Calculated properties

We ran PBEsol on cubic BaHfO$_{6}$SrZr (space group F$\bar{4}$3m) and found that its unit cell volume is 567.8 Å³, its number of formula units Z is 4 and its volume per atom is 14.19 Å³. We ran r2SCAN+D4 on triclinic AsF$_{3}$O$_{3}$Y$_{2}$ (space group P$\bar{1}$) and found that its unit cell volume (Z = 2) is 270.5 Å³. When monoclinic Br$_{2}$O$_{2}$Pb$_{2}$Zn (space group C2/m) is calculated with rVV10, the unit cell volume (14 atoms) is 312.6 Å³ and the volume per atom is 22.33 Å³. When tetragonal FeGeMg (space group P4/nmm) is calculated with r2SCAN, the unit cell volume (6 atoms) is 96.12 Å³ and the volume per atom is 16.02 Å³. When Na3(CO3)F (space group R-3c) is calculated with r2SCAN, the unit cell volume (hexagonal axes, Z = 6) is 536.6 Å³ and the volume per atom is 11.18 Å³. We ran PET-OMat-S (machine-learned potential) on tetragonal GePb$_{2}$ (space group I$\bar{4}$m2) and found that its unit cell volume is 439.7 Å³ and its number of atoms in the cell is 12. When PdPtSi2 (space group P21/m) is calculated with r2SCAN, the unit cell volume is 119.5 Å³, the number of formula units Z is 2 and the volume per atom is 14.94 Å³. When TlPu2Br6 (space group P-31m) is calculated with r2SCAN+rVV10, the unit cell volume (Z = 1) is 338.7 Å³. When monoclinic Cr$_{2}$FeNaO$_{8}$ (space group C2/m) is calculated with r2SCAN+U, the unit cell volume (Z = 2) is 320.9 Å³ and the volume per atom is 13.37 Å³. We ran r2SCAN on trigonal CsF$_{6}$NaTh (space group P$\bar{3}$) and found that its unit cell volume is 305.1 Å³, its number of atoms in the cell is 18 and its volume per atom is 16.95 Å³. When B4NAsSb2 (space group R3m) is calculated with LDA, the unit cell volume (hexagonal axes) is 331.6 Å³, the number of atoms in the cell is 24 and the volume per atom is 13.82 Å³. We ran r2SCAN+rVV10 on monoclinic CeCs$_{3}$Sc$_{2}$Te$_{6}$ (space group C2/m) and found that its unit cell volume is 904.3 Å³, its number of formula units Z is 2 and its volume per atom is 37.68 Å³. We ran HSE06 on CsLaTa2O7 (space group Pmc21) and found that its unit cell volume (22 atoms) is 347.4 Å³. When monoclinic Si$_{3}$Sn (space group Cm) is calculated with vdW-DF3-opt2, the unit cell volume is 377.1 Å³ and the number of atoms in the cell is 16. We ran PBEsol on orthorhombic GeO$_{4}$Zr (space group Cmmm) and found that its unit cell volume is 133.6 Å³ and its number of atoms in the cell is 12. When Sn6AsTe3Se2 (space group C2/m) is calculated with r2SCAN+rVV10, the unit cell volume is 681.1 Å³ and the number of atoms in the cell is 24. We ran PBEsol on rhombohedral Ag$_{6}$Au$_{8}$Pt (space group R$\bar{3}$) and found that its unit cell volume (hexagonal axes, 45 atoms) is 769.5 Å³. We ran r2SCAN on orthorhombic AsLaTe (space group Pnma) and found that its unit cell volume is 347.0 Å³, its number of atoms in the cell is 12 and its volume per atom is 28.92 Å³. We ran rev-vdW-DF2 on Mn$_{2}$Ti Laves phase and found that its unit cell volume (12 atoms) is 148.3 Å³. We ran MACE-MPA-0 (machine-learned potential) on Hf2ZrNi4Sb4 (space group I-42m) and found that its unit cell volume is 443.3 Å³, its number of formula units Z is 2 and its volume per atom is 20.15 Å³. We ran PBEsol on Hg4MgSe2Te3 (space group R3m) and found that its unit cell volume (hexagonal axes) is 954.1 Å³ and its number of formula units Z is 3. When orthorhombic N$_{8}$Si$_{6}$Sr (space group Imm2) is calculated with r2SCAN, the unit cell volume (Z = 2) is 352.2 Å³. When Tb3Cr3Te4 (space group P4mm) is calculated with r2SCAN, the unit cell volume is 248.0 Å³ and the number of formula units Z is 1. When rhombohedral C$_{2}$LuMo (space group R$\bar{3}$m) is calculated with r2SCAN, the unit cell volume (hexagonal axes) is 142.1 Å³ and the number of atoms in the cell is 12.